compound  space group  method  result
NbZnAl2  P4/mmm  DFT-r2SCAN  Nb 4d orbital occupancy per atom 4.9; centroid of the occupied Nb 4d PDOS (EF = 0) -2.85 eV; Zn 3d orbital occupancy per atom 9.9; centroid of the occupied Zn 3d PDOS (EF = 0) -8.19 eV; Al 3p orbital occupancy per atom 2.3; centroid of the occupied Al 3p PDOS (EF = 0) -4.38 eV
LaMgAuGa2  Imm2  DFT-r2SCAN  La 5d orbital occupancy per atom 2.2; centroid of the occupied La 5d PDOS (EF = 0) -2.20 eV; La 4f orbital occupancy per atom 0.2; centroid of the occupied La 4f PDOS (EF = 0) -1.62 eV; Au 5d orbital occupancy per atom 9.6; centroid of the occupied Au 5d PDOS (EF = 0) -5.15 eV
normal spinel MgAl2O4  -  DFT-r2SCAN  Al 3p orbital occupancy per atom 0.7; occupied Al 3p band centre relative to the VBM -3.12 eV; O 2p orbital occupancy per atom 5.3; occupied O 2p band centre relative to the VBM -2.04 eV
AgHgTeI  R3m  r²SCAN+rVV10  Ag 4d orbital occupancy per atom 9.9; occupied Ag 4d band centre relative to the VBM -3.43 eV; Hg 5d orbital occupancy per atom 10; occupied Hg 5d band centre relative to the VBM -6.91 eV; Te 5s orbital occupancy per atom 1.9; occupied Te 5s band centre relative to the VBM -11.23 eV
hexagonal Hf6Sn2B  No. 189  DFT-r2SCAN  Sn 5p orbital occupancy per atom 3.0; centroid of the occupied Sn 5p PDOS (EF = 0) -2.91 eV
monoclinic La2Rh2Al  No. 15  DFT-r2SCAN  La 5d orbital occupancy per atom 2.1; centroid of the occupied La 5d PDOS (EF = 0) -2.31 eV; La 4f orbital occupancy per atom 0.2; centroid of the occupied La 4f PDOS (EF = 0) -1.89 eV; Rh 4d orbital occupancy per atom 8.4; centroid of the occupied Rh 4d PDOS (EF = 0) -2.48 eV
monoclinic Ca2AuGe2  No. 12  DFT-r2SCAN  Au 5d orbital occupancy per atom 9.7; centroid of the occupied Au 5d PDOS (EF = 0) -5.02 eV; Ge 4s orbital occupancy per atom 1.6; centroid of the occupied Ge 4s PDOS (EF = 0) -8.43 eV; Ge 4p orbital occupancy per atom 3.6; centroid of the occupied Ge 4p PDOS (EF = 0) -2.42 eV
tetragonal La2Pd3Zn4Al  No. 115  DFT-r2SCAN  Zn 3d orbital occupancy per atom 10; centroid of the occupied Zn 3d PDOS (EF = 0) -7.40 eV; Al 3p orbital occupancy per atom 2.7; centroid of the occupied Al 3p PDOS (EF = 0) -2.64 eV
monoclinic ThPtH  No. 11  DFT-r2SCAN  H 1s orbital occupancy per atom 1.1; centroid of the occupied H 1s PDOS (EF = 0) -5.00 eV
monoclinic Y4Ag2In5  No. 10  DFT-r2SCAN  In 5p orbital occupancy per atom 2.2; centroid of the occupied In 5p PDOS (EF = 0) -2.35 eV
HfMnRuPt  F-43m  DFT-r2SCAN  Hf 5d orbital occupancy per atom 3.0; centroid of the occupied Hf 5d PDOS (EF = 0) -3.52 eV; Mn 3d orbital occupancy per atom 5.4; centroid of the occupied Mn 3d PDOS (EF = 0) -3.30 eV; Ru 4d orbital occupancy per atom 7.6; centroid of the occupied Ru 4d PDOS (EF = 0) -2.50 eV
trigonal ThScZn2Ga2  No. 164  DFT-r2SCAN  Th 6d orbital occupancy per atom 3.2; centroid of the occupied Th 6d PDOS (EF = 0) -2.06 eV; Th 5f orbital occupancy per atom 0.4; centroid of the occupied Th 5f PDOS (EF = 0) -1.58 eV; Sc 3d orbital occupancy per atom 2.0; centroid of the occupied Sc 3d PDOS (EF = 0) -1.94 eV
rhombohedral K2MnNb6Cl18  No. 148  r²SCAN+U  Cl 3p orbital occupancy per atom 5.4; occupied Cl 3p band centre relative to the VBM -4.30 eV
hexagonal PuNi5  No. 191  DFT-r2SCAN  Pu 6d orbital occupancy per atom 3.0; centroid of the occupied Pu 6d PDOS (EF = 0) -3.27 eV; Pu 5f orbital occupancy per atom 5.3; centroid of the occupied Pu 5f PDOS (EF = 0) -1.21 eV; Ni 3d orbital occupancy per atom 8.8; centroid of the occupied Ni 3d PDOS (EF = 0) -2.14 eV
orthorhombic Y2Ga3Sn  No. 25  DFT-r2SCAN  Sn 5s orbital occupancy per atom 1.1; centroid of the occupied Sn 5s PDOS (EF = 0) -8.66 eV; Sn 5p orbital occupancy per atom 2.8; centroid of the occupied Sn 5p PDOS (EF = 0) -3.44 eV
rhombohedral Ta2VCr3  No. 166  DFT-r2SCAN  Ta 5d orbital occupancy per atom 3.9; centroid of the occupied Ta 5d PDOS (EF = 0) -2.31 eV; V 3d orbital occupancy per atom 3.9; centroid of the occupied V 3d PDOS (EF = 0) -1.98 eV; Cr 3d orbital occupancy per atom 5.2; centroid of the occupied Cr 3d PDOS (EF = 0) -2.06 eV